crystal & space group & case & method & remark & result \\
\hline
monoclinic Cs3 Rb2 S6 U1 & C2/m, monoclinic & - & r2SCAN+rVV10 & - & total DOS at the Fermi energy calculated with SOC 0.81 per eV per atom \\
BeCu contact to GaN (000$\bar{1}$) & - & - & r²SCAN & - & interfacial energy 0.25 J/m^2 \\
La$_2$CdO$_4$ & Pnma & - & r²SCAN & - & ΔE$_f$ -2.91 eV/atom \\
SrMn4O8 & C2/m & at 600 K & r2SCAN+U & - & ω at 50% κ$_{ph}$ accumulation (100 nm grains) 149 1/cm; ω at 90% κ$_{ph}$ accumulation (100 nm grains) 370 1/cm \\
Li2SnSe3 & Cc & electrons & r2SCAN with spin–orbit coupling & - & thermoelectric power (TEP) at 300 K with doping of 1e+18 per cubic centimetre -372 μV K⁻¹; thermoelectric power (TEP) at 300 K with doping of 1e+19 per cubic centimetre -187 μV K⁻¹; thermoelectric power (TEP) at 300 K with doping of 1e+20 per cubic centimetre -71 μV K⁻¹; thermoelectric power (TEP) at 300 K with doping of 1e+21 per cubic centimetre -48 μV K⁻¹ \\
Nb$_2$As & Pnma & - & r²SCAN & - & Drude plasma energy ħΩ_p 3.80 eV; Fermi velocity v$_F$ (rms) 4.28 ×10⁵ m/s; ρλ 16.2 ×10⁻¹⁶ Ω m²; minimum unscreened plasma frequency 3.43 eV; largest principal plasma frequency 4.34 eV; ρ$_{0λ}$ along the best axis 13.5 ×10⁻¹⁶ Ω m² \\
RuSe2 & Pa-3 & electrons & HSE06 with spin–orbit coupling & - & thermoelectric power (TEP) at 900 K with doping of 1e+18 per cubic centimetre -496 μV K⁻¹; thermoelectric power (TEP) at 900 K with doping of 1e+19 per cubic centimetre -304 μV K⁻¹; thermoelectric power (TEP) at 900 K with doping of 1e+20 per cubic centimetre -130 μV K⁻¹ \\
LaTiAsO$_2$ & Cmcm & - & r²SCAN & - & first moment of the normalized phonon density of states 255 1/cm; T$_D$ derived from the average phonon frequency 490 K; maximum phonon gap width Δω$_{max}$ 17 1/cm; zero-point energy 47.5 meV/atom; specific isochoric heat capacity c$_v$ at T = 298 K 0.367 kJ/(kg K) \\
CoZnAs & P4/nmm & - & r²SCAN & - & wavelength of the reflectance dip 450 nm; reflectivity at the dip 36 % \\
LaNiCu$_2$ & R3m & - & r²SCAN & - & atomic volume 17.9 Å^3/atom \\
Rb$_2$AgCaCl$_5$ & Cmc2$_1$ & - & r2SCAN+rVV10 & - & electron DOS mass m$_{de}$ 0.49 m₀; 300 K effective density of conduction-band states N$_C$ 8.5e+18 per cm³; CB1–CB2 separation 0.65 eV; effective mass of holes 3.6 m₀; m$_{dh}$* 4.4 m₀; effective density of states at the valence band edge at 300 K 2.4e+20 per cm³ \\
ZrNiIrIn & F$\bar{4}$3m & - & r²SCAN & - & elastic stiffness constant C$_{11}$ 213 GPa; elastic stiffness constant C$_{12}$ 161 GPa; elastic stiffness constant C$_{44}$ 93.4 GPa \\
PtGeO$_4$ & C2/m & T = 600 K & r2SCAN+rVV10 & - & κ$_{lat}$ (a axis) 9.6 W/m·K; lattice thermal conductivity along [010] 41 W/m·K; κ$_{lat}$ (c axis) 31 W/m·K \\
ZrRh$_2$Pd & P4/mmm & - & r²SCAN & - & Zr 4d orbital occupancy per atom 2.9; barycentre of the filled part of the Zr 4d band referenced to the Fermi energy -2.91 eV; Rh 4d orbital occupancy per atom 8.3; barycentre of the filled part of the Rh 4d band referenced to the Fermi energy -2.47 eV; Pd 4d orbital occupancy per atom 9.1; barycentre of the filled part of the Pd 4d band referenced to the Fermi energy -3.51 eV \\
HfN (100) (Fm$\bar{3}$m)/YVO$_4$ (110) (I4$_1$/amd) stack & - & - & r2SCAN+rVV10 with HSE06 band edges & this method failed a lab check: a barrier's change between two metals on one substrate & n-type Schottky barrier height 0.35 eV; p-type Schottky barrier height 4.11 eV \\
Ca$_3$Au$_2$Bi$_2$ & Immm & - & r2SCAN+rVV10 & - & signed spin polarisation of the current (majority +, minority −) 0.00 %; rms Fermi velocity 3.67 10⁵ m/s; ω$_p$,min over all directions 1.48 eV; resistivity–MFP product 40.6 10⁻¹⁶ Ω m²; resistivity times electron mean free path along the axis where the product is smallest 29.4 10⁻¹⁶ Ω m²; ρ × λ (worst-case axis) 68.2 10⁻¹⁶ Ω m² \\